Calculated properties

When La8Al2Si (C2/m) is calculated with DFT (r2SCAN), the aluminum electric field gradient (Vzz) is -1.29 ×10²¹ V/m², the EFG asymmetry parameter η at the Al site is 0.28, the size of the Al NMR quadrupolar coupling CQ is 4.57 MHz, the highest ν_NQR(Al) is 1.35 MHz, the silicon electric field gradient (Vzz) is 1.26 ×10²¹ V/m² and the EFG asymmetry parameter η at the Si site is 0.20.
When B19 NbPt is calculated with r2SCAN+rVV10, the DOS within ~0.4 eV of EF is 0.786 states/eV per atom.
As measured, Mn4N (Pm-3m) has a formation enthalpy of -30.3 kcal/mol (298 K). We ran DFT (r2SCAN) on antiperovskite Mn4N (Pm-3m) and found that its E_f is -0.3 eV/atom.
When Pt2Ag5Au4 (P2/m) is calculated with DFT (r2SCAN), the small-sphere absorption in water over the 400–700 nm range is 22 μm²/μm³ and the small-sphere absorption in water over the 700–1350 nm range is 4.4 μm²/μm³.
We ran DFT (r2SCAN) on CrNi7 (P-6m2) and found that its chromium 3d occupation number per atom is 5.2, its centroid of the occupied Cr 3d PDOS (EF = 0) is -2.00 eV, its nickel 3d occupation number per atom is 8.8 and its centroid of the occupied Ni 3d PDOS (EF = 0) is -2.33 eV.
When IrRu3 (P63/mmc) is calculated with PET-OMAD-S (machine-learned potential), the average volume per atom is 13 A^3/atom.
We ran r2SCAN+rVV10 on SiBiP (Pc) and found that its energy width ΔE of the hyperbolic window is 1.33 eV and its mean ε2 over 800–2500 nm (interband only, no Drude term) is 1.3.
When NaRuO3 (Imma) is calculated with DFT (r2SCAN), the highest magnetic moment on any atom is 1.29 μB, the μ0M is 0.00 T and the min(E_non-FM) − EFM is -154 meV per magnetic atom.
When NiCoScF7 (Pna21) is calculated with r2SCAN+U, the average volume per atom is 11 A^3/atom.
We ran r2SCAN+D3(BJ)-ATM on Lu2InGaN4 (Amm2) and found that its lowest q = 0 optical phonon frequency ν_opt (minus sign if imaginary) is 70.89 cm-1, its average high-frequency dielectric constant is 6.286 and its direction-averaged n(0) is 2.507.
When Sr2LuSbO6 (C2/m) is calculated with DFT (PBEsol), the B0 is 148 GPa.
We ran DFT (r2SCAN) on ScRh6P4 (P-6) and found that its Im ε_inter at ħω = 3 eV is 16 and its Im ε_inter at ħω = 5 eV is 10.
When La2NiPd3Ga2 (P3m1) is calculated with DFT (r2SCAN), the ρ × λ (worst axis) is 22.8 ×10⁻¹⁶ Ω m².
We ran DFT (r2SCAN) on Nb2VIr5 (Amm2) and found that its average volume per atom is 15 A^3/atom.
We ran r2SCAN+rVV10 on RbSmO2(0001) deposited on NbBO4(100) and found that its work of separation W_sep is 0.399 J m⁻², its minimum atom–atom distance between film and substrate is 2.89 Å and its interfacial dipole energy is -3.22 eV.
When a neutral vacancy on the gold sublattice in CoAuAgSn2 (P3m1) (periodic cell with 30 atoms) is calculated with SCAN (remark: doubtful), the DOS within ~0.4 eV of EF is 0.431 states/eV per atom, the spin polarization near EF is -18.09 %, the net μ_spin per cell is 2.459 μB and the highest spin moment of any atom is 0.802 μB.
When Mn6AlP4 (P-6m2) is calculated with DFT (r2SCAN), the Fermi-level density of states is 0.45 per eV per atom.
We ran DFT (r2SCAN) on Sc2(SeO3)(SeO4)(TeO3) (P21/c) (for T = 300 K) and found that its lattice heat conductivity is 1.1 W/(m·K), its lattice thermal conductivity without isotope scattering is 1.1 W/(m·K), its κ_lat (grain size 100 nm) is 1.0 W/(m·K), its phonon thermal diffusivity is 0.53 mm²/s, its heat capacity at constant volume (Cv) is 2.08 MJ/(m³ K) and its heat-capacity-weighted relative anharmonic linewidth (% of phonon frequency) is 4.2.
When Ba4TeS3 (Cmmm) is calculated with r2SCAN+rVV10, the shear modulus G is 23.9 GPa, the elastic modulus is 60.3 GPa, the Poisson ratio (ν) is 0.26, the crystal density is 4.56 g/cm^3, the incompressibility K is 41.9 GPa and the universal anisotropy factor AU is 1.1.
When Mg8Pd2Sn3 (Cmmm) is calculated with DFT (r2SCAN), the average volume per atom is 22 A^3/atom.
When BiMoN3 (Cmcm) (biaxial ε∥ = -2%, (001) plane) is calculated with DFT (r2SCAN), the lowest q = 0 optical phonon frequency ν_opt (minus sign if imaginary) is 18.92 cm-1.
We ran DFT (r2SCAN) on ordered Mg0.75Zn0.25Se (P-43m) and found that its hole conductivity effective mass (directional harmonic mean) is 0.488 m₀ and its median energy of optical excitations is 6.516 eV.
We ran r2SCAN+rVV10 on YZr2O5Cl (P21/c) and found that its theoretical Eg is 4.3 eV.
When ordered Hf0.5Ti1.5Zn (P4mm) is calculated with DFT (r2SCAN), the reflectance at a wavelength of 450 nm is 52 %, the reflectance at a wavelength of 550 nm is 60 %, the reflectance at a wavelength of 633 nm is 56 % and the reflectance at a wavelength of 650 nm is 56 %.